| formula | symmetry | system | method | resistivity at 300 K of a square wire 8 nm wide in r2SCAN, with any correction for spin-orbit coupling [μΩ cm] |
|---|---|---|---|---|
| Co3Ni4CuSi16 | R-3m | spin-orbit: if heavy | r²SCAN | 32.8 |
| Nb2CuSi2 | C2/m, #12 | spin-orbit: if heavy | r²SCAN | 50.2 |